DFT results

Compound	Symmetry	Functional	Result
Ac$_2$InSbO$_7$	Imma	r²SCAN	electron occupation of the 5f subshell per actinium atom 0.4; normalized first moment of the occupied Ac 5f projected density of states about the VBM -1.97 eV; electron occupation of the 5s subshell per antimony atom 0.7; normalized first moment of the occupied Sb 5s projected density of states about the VBM -7.73 eV; electron occupation of the 5p subshell per antimony atom 1.1; normalized first moment of the occupied Sb 5p projected density of states about the VBM -4.31 eV
Y$_2$Te$_3$	P$\bar{1}$	r2SCAN+rVV10	electron occupation of the 4d subshell per yttrium atom 1.8; electron occupation of the 5s subshell per tellurium atom 1.7; normalized first moment of the occupied Te 5s projected density of states about the VBM -10.47 eV; electron occupation of the 5p subshell per tellurium atom 4.6; normalized first moment of the occupied Te 5p projected density of states about the VBM -2.03 eV
PdGaGe	F-43m	r²SCAN	electron occupation of the 4d subshell per palladium atom 9.2; occupied Pd 4d band centre relative to E$_F$ -4.09 eV; electron occupation of the 4s subshell per gallium atom 1.2; occupied Ga 4s band centre relative to E$_F$ -6.51 eV; electron occupation of the 4p subshell per gallium atom 1.9; occupied Ga 4p band centre relative to E$_F$ -4.06 eV
C$_{14}$H$_{16}$CuF$_6$N$_8$O$_6$S$_2$	P$\bar{1}$	r2SCAN+rVV10	electron occupation of the 2p subshell per fluorine atom 5.1; normalized first moment of the occupied F 2p projected density of states about the VBM -6.51 eV
PdPtBi	C2/m	r²SCAN	electron occupation of the 4d subshell per palladium atom 9.3; occupied Pd 4d band centre relative to E$_F$ -2.78 eV; electron occupation of the 5d subshell per platinum atom 9.1; occupied Pt 5d band centre relative to E$_F$ -3.12 eV; electron occupation of the 6s subshell per bismuth atom 1.8; occupied Bi 6s band centre relative to E$_F$ -11.11 eV
La2RuAgN	P4/mmm	r²SCAN	electron occupation of the 4d subshell per silver atom 9.7; occupied Ag 4d band centre relative to E$_F$ -5.24 eV; electron occupation of the 2p subshell per nitrogen atom 3.9; occupied N 2p band centre relative to E$_F$ -4.82 eV
TbRh3B	Pm-3m, no. 221	r²SCAN	electron occupation of the 5d subshell per terbium atom 2.0; occupied Tb 5d band centre relative to E$_F$ -2.67 eV; electron occupation of the 4d subshell per rhodium atom 8.3; occupied Rh 4d band centre relative to E$_F$ -2.55 eV; electron occupation of the 2p subshell per boron atom 2.4; occupied B 2p band centre relative to E$_F$ -4.34 eV
Li$_8$NpO$_6$	R$\bar{3}$	r2SCAN+U	electron occupation of the 6d subshell per neptunium atom 1.6; normalized first moment of the occupied Np 6d projected density of states about the VBM -4.09 eV; electron occupation of the 5f subshell per neptunium atom 3.8; normalized first moment of the occupied Np 5f projected density of states about the VBM -0.88 eV; electron occupation of the 2p subshell per oxygen atom 5.2; normalized first moment of the occupied O 2p projected density of states about the VBM -3.14 eV
cubic Cs3Sb	Fm-3m	r2SCAN+rVV10	electron occupation of the 5p subshell per cesium atom 5.9; normalized first moment of the occupied Cs 5p projected density of states about the VBM -10.09 eV; electron occupation of the 5s subshell per antimony atom 1.8; normalized first moment of the occupied Sb 5s projected density of states about the VBM -7.19 eV; electron occupation of the 5p subshell per antimony atom 4.8; normalized first moment of the occupied Sb 5p projected density of states about the VBM -0.45 eV
Na3Co(AsO4)(BO3)	P21/m	r2SCAN+U	electron occupation of the 4p subshell per arsenic atom 1.2; normalized first moment of the occupied As 4p projected density of states about the VBM -5.01 eV; electron occupation of the 2p subshell per oxygen atom 5.0; normalized first moment of the occupied O 2p projected density of states about the VBM -2.50 eV
C$_{19}$H$_{18}$OS	P$\bar{1}$	r2SCAN+rVV10	electron occupation of the 2p subshell per carbon atom 2.8; normalized first moment of the occupied C 2p projected density of states about the VBM -5.47 eV; electron occupation of the 1s subshell per hydrogen atom 0.7; normalized first moment of the occupied H 1s projected density of states about the VBM -6.15 eV; electron occupation of the 2p subshell per oxygen atom 4.0; normalized first moment of the occupied O 2p projected density of states about the VBM -6.16 eV
NaCoFeF$_6$	P$\bar{3}$1c	r2SCAN+U	electron occupation of the 3d subshell per cobalt atom 7.1; normalized first moment of the occupied Co 3d projected density of states about the VBM -2.03 eV; electron occupation of the 3d subshell per iron atom 5.5; normalized first moment of the occupied Fe 3d projected density of states about the VBM -6.52 eV; electron occupation of the 2p subshell per fluorine atom 5.7; normalized first moment of the occupied F 2p projected density of states about the VBM -3.70 eV
FrIn(SO$_4$)$_2$	C2/m	r²SCAN	electron occupation of the 5s subshell per indium atom 0.5; normalized first moment of the occupied In 5s projected density of states about the VBM -7.22 eV; electron occupation of the 5p subshell per indium atom 0.8; normalized first moment of the occupied In 5p projected density of states about the VBM -5.90 eV; electron occupation of the 3p subshell per sulfur atom 1.2; normalized first moment of the occupied S 3p projected density of states about the VBM -5.96 eV
HfAu$_8$Zn$_2$	C2/m	r²SCAN	electron occupation of the 5d subshell per hafnium atom 3.2; occupied Hf 5d band centre relative to E$_F$ -3.64 eV; electron occupation of the 5d subshell per gold atom 9.7; occupied Au 5d band centre relative to E$_F$ -5.07 eV; electron occupation of the 3d subshell per zinc atom 10; occupied Zn 3d band centre relative to E$_F$ -7.87 eV
beta-BaZrF$_6$	-	r²SCAN	electron occupation of the 5p subshell per barium atom 5.9; normalized first moment of the occupied Ba 5p projected density of states about the VBM -8.22 eV; electron occupation of the 4d subshell per zirconium atom 1.5; normalized first moment of the occupied Zr 4d projected density of states about the VBM -2.56 eV; electron occupation of the 2p subshell per fluorine atom 5.6; normalized first moment of the occupied F 2p projected density of states about the VBM -1.33 eV
Sr$_2$MnTeO$_6$	P2$_1$/c	r2SCAN+U	electron occupation of the 3d subshell per manganese atom 5.2; normalized first moment of the occupied Mn 3d projected density of states about the VBM -2.60 eV; electron occupation of the 5s subshell per tellurium atom 0.7; normalized first moment of the occupied Te 5s projected density of states about the VBM -10.58 eV; electron occupation of the 5p subshell per tellurium atom 1.2; normalized first moment of the occupied Te 5p projected density of states about the VBM -6.71 eV